DFT results

r2SCAN+rVV10 run on Ba2IrRh (R3m) finished: overall nucleus-to-nucleus thickness of the 2D sheet = 4.00 Å, single-layer strain on separation from the parent crystal = 0.9 %, centre-to-centre layer separation in the crystal = 8.53 Å, shortest interlayer contact distance d_min = 5.03 Å